Computed values

Formula & Space group & Case & Theory & Remark & Result & measured \\
\hline
Ti$_2$TaB$_4$ & Immm & - & r2SCAN & - & plasma frequency 4.15 eV; rms Fermi velocity 4.84 ×10⁵ m/s; resistivity times mean free path 14.7 ×10⁻¹⁶ Ω m²; lowest plasma frequency 3.67 eV; highest plasma frequency 4.88 eV; resistivity times mean free path along best axis 10.8 ×10⁻¹⁶ Ω m² & - \\
MgCd2UO6 & P21/c & - & r2SCAN & - & hole mass (at 7° from the normal to the bc plane) 1.3 m_e; hole mass (along b) 1.4 m_e; hole mass (at 7° from c) 4.4 m_e & - \\
TiTa4Nb & P-3m1 & - & r2SCAN & - & colour CIELAB (L*) 71; colour CIELAB (a*) 12; colour CIELAB (b*) -2; colour CIELAB (C*) 12 & - \\
Eu$_2$Cu(SO$_4$)$_2$(OH)$_4$ & P2$_1$/c & - & r2SCAN & - & elastic constant (C11) 129 GPa; elastic constant (C12) 34.4 GPa; elastic constant (C13) 39.7 GPa; elastic constant (C22) 92.4 GPa; elastic constant (C23) 50.1 GPa; elastic constant (C33) 130 GPa & - \\
CdPbSSe & P3m1 & same cell size and shape as CdHgSSe & PET-OMat-S (machine-learned potential) & without LO-TO splitting & top optical phonon 298 cm-1 & - \\
double perovskite La$_2$MgHfO$_6$ & - & calculated at 300 K & r2SCAN & - & median free path (heat carriers) 59 nm; median speed (heat carriers) 3.0 km/s; median lifetime (heat carriers) 16 ps & - \\
CsLaGeI6 & P312 & - & r²SCAN+rVV10 shifted to the HSE06 gap & - & onset of direct absorption at 1 per μm 3.59 eV; calculated onset above band gap 0.02 eV; onset of direct absorption at 10 per μm 3.71 eV; direct absorption at 589 nm 0.00 per μm; efficiency of an ideal solar cell 0.5 μm thick by direct absorption 0.9 % & - \\
V$_2$Cu & Fmmm & ε$_{biax}$ = +1.6% in the (001) plane & r2SCAN & - & volume 12.9 Å³/atom & - \\
R-Nb$_2$O$_5$ & C2/m & uniaxial strain ε = -2% along [001] & PBEsol & - & lowest optical phonon at the zone centre (negative if imaginary) 82.65 cm⁻¹; mean electronic relative permittivity 5.579; long-wavelength refractive index (mean over directions) 2.362 & unstrained Nb2O5 (B, C2/c): refractive index = 2.64 (at 632.8 nm) \\
C$_5$H$_9$BCl$_3$CuNO$_3$ & Cc & - & r²SCAN+rVV10 & - & hole mass (along b) 1.2 m_e; hole mass (along a) 48 m_e & - \\
Sr$_4$AuO$_6$ & R$\bar{3}$c & - & r2SCAN & - & cohesive energy 4.74 eV/atom; density 6.37 g/cm³; formation energy with spin-orbit coupling -2.236 eV/atom & - \\
Ba$_2$Pd$_6$As$_3$ & P$\bar{6}$2m & - & r2SCAN & - & resistivity times mean free path along worst axis 47.8 ×10⁻¹⁶ Ω m² & - \\
cubic ZrPt$_3$ & - & conduction electrons & HSE06 + spin-orbit coupling & - & Seebeck coefficient at 900 K (doping 1e+18 per cm³) -11 μV/K; Seebeck coefficient at 900 K (doping 1e+19 per cm³) -11 μV/K; Seebeck coefficient at 900 K (doping 1e+20 per cm³) -13 μV/K; Seebeck coefficient at 900 K (doping 1e+21 per cm³) -30 μV/K & - \\
La$_5$P$_3$Te & Cmcm & - & HSE06 & - & net moment 0.09 μB/atom & - \\
Ca$_3$Ti$_2$O$_7$ & I4/mmm & - & HSE06 & doubtful: it includes the strain energy of another functional's geometry & energy of formation -3.20 eV/atom & Ca3Ti2O7 (Cmc21): formation enthalpy = -3999.1 kJ/mol, or -3.454 eV/atom (298 K) \\
orthorhombic La$_2$TiO$_5$ & - & - & r²SCAN for the defects, against the other code's G0W0 band edges & - & p-type doping limit above G0W0's valence-band top 2.01 eV; n-type doping limit below G0W0's conduction-band bottom 0.49 eV & - \\
P2/c InNbO4(010) on Pmmn CrSBr(001) & - & - & r²SCAN+rVV10 & - & work of separation 0.26 J/m²; shortest distance across 3.13 Å; interface dipole 0.45 eV & - \\
film of TiO$_2$ (101) (P4$_2$/mnm) on Ca$_2$GeO$_4$ (100) & - & - & r²SCAN+rVV10 with HSE06 band edges & - & valence offset (film less substrate) 0.897 eV; conduction offset (film less substrate) -1.18 eV & - \\
Ti5Rh4Zn & P4/mmm & - & r2SCAN & elastically unstable & density 8.02 g/cm³ & - \\
La3SbPN & P21/m & - & r²SCAN+rVV10 & - & field gradient Vzz (N) -1.34 ×10²¹ V/m²; field gradient's asymmetry (N) 0.20; quadrupole coupling size (N) 0.661 MHz; highest NQR line (N) 0.529 MHz & - \\
alpha-GeSe & Pnma & -1.5% biaxial strain in the (001) plane, other dimensions held & rVV10 & - & lowest optical phonon at the zone centre (negative if imaginary) 28.32 cm⁻¹ & - \\
Ca2MgPd4As3 & P-4m2 & - & r2SCAN & - & reflectance (450 nm) 36 %; reflectance (550 nm) 48 %; reflectance (633 nm) 50 %; reflectance (650 nm) 51 % & - \\
Zn7Be8IrS16 & P1 & - & r²SCANh & - & energy of formation -0.97 eV/atom & - \\
Mn$_5$O$_8$ & C2/m & - & r²SCAN+U & - & nearest neighbours (Mn–O) 1.87 Å & - \\